## Ba2In2O5 [I-42m]
DFT (r2SCAN) results
static dielectric constant κ: 16.1

## Sc12Ni5Sn [Immm]
DFT (r2SCAN) results
(ρλ)_max (worst transport axis): 37.0 ×10⁻¹⁶ Ω m²
spin polarization P of the electric current: 0.0 %

## Han blue (BaCuO$_{10}$Si$_{4}$)
hybrid DFT (HSE06) results
calculated E$_{g}$^dir: 5.36 eV

## rock-salt LaBi(100)/rhombohedral Ga$_{3}$PO$_{7}$(11$\bar{2}$0) interface
r²SCAN+rVV10 results
shortest distance across the interface: 2.28 Å

## CrO$_{4}$RhZn [Imma]
r²SCAN+U results
C$_{11}$: 286 GPa
C$_{12}$: 141 GPa
C$_{13}$: 151 GPa
C$_{22}$: 321 GPa
C$_{23}$: 173 GPa
C$_{33}$: 272 GPa

## Ac$_{2}$Cl$_{7}$K [R$\bar{3}$m]
r²SCAN+rVV10 results
ΔH$_{f}$: -2.76 eV per atom

## Ga$_{6}$O$_{14}$Sr$_{5}$ [P2$_{1}$/c]
DFT (r2SCAN) results
m$_{h}$ at 24° to [100]: 10 m_e
hole eff. mass (b direction): 15 m_e
hole effective mass at 24° from the normal to the ab plane: 15 m_e

## cristobalite-like GeSe2 [I-42d], As on Se's site
r²SCAN+rVV10 with HSE06 band edges results
(1+/0) charge transition level above the VBM: 0.34 eV
(1+/0) charge transition level below the CBM: 2.03 eV
(0/1-) charge transition level above the VBM: 1.25 eV
(0/1-) charge transition level below the CBM: 1.12 eV

## Y4Au3Li [P4/mmm]
PET-OMat-S (machine-learned potential) results
remark: without LO-TO splitting
top zone-centre optical mode: 318 cm^-1

## F$_{2}$S$_{2}$Tl$_{2}$U [C2/m]
r²SCAN+rVV10 shifted to the HSE06 gap results
calculated offset of the absorption onset above the band gap: 0.12 eV
threshold energy for direct absorption of 10 per micrometer: 2.52 eV
589 nm absorption coefficient due to k-conserving transitions: 4.4 per μm
ideal solar conversion efficiency of a 0.5 micron thick PV cell without phonon-assisted absorption: 24.5 %

## Cd$_{2}$SSe$_{4}$Zn$_{3}$ [R3m], -4.5% biaxial strain in the (11-20) plane
DFT-PBEsol results
remark: without LO-TO splitting
top zone-centre optical mode: 336 cm^-1

## Lu$_{2}$O$_{5}$Ru [P2$_{1}$/c]
DFT (r2SCAN) results
calculated band gap: 0.17 eV

## Cu$_{9}$Si$_{2}$Sr$_{3}$ [Immm]
DFT (r2SCAN) results
R(450 nm): 46 %
R(550 nm): 56 %
R(633 nm): 59 %
R(650 nm): 60 %

## Zr3Ti2Pt3 [P63/mcm]
DFT (r2SCAN) results
elastic shear modulus: 67.3 GPa
E: 177 GPa
negative ratio of transverse to axial strain: 0.32
crystal density: 10.8 g cm⁻³
K: 163 GPa
universal anisotropy index (5G_V/G$_{R}$ + K$_{V}$/K$_{R}$ − 6): 0.12

## Mo5Al2C3 [R-3m]
SevenNet-l3i5 (machine-learned potential) results
remark: without LO-TO splitting
top zone-centre optical mode: 567 cm^-1

## C$_{18}$H$_{24}$F$_{12}$N$_{8}$NiP$_{2}$ [P$\bar{1}$]
r²SCAN+rVV10 results
Ni-site V$_{zz}$: -1.76 ×10²¹ V/m²
EFG asymmetry parameter η at the Ni site: 0.52
magnitude of the Ni quadrupole coupling constant: 6.88 MHz
highest nuclear quadrupole resonance frequency of nickel: 3.59 MHz
P-site V$_{zz}$: -0.47 ×10²¹ V/m²
EFG asymmetry parameter η at the P site: 0.87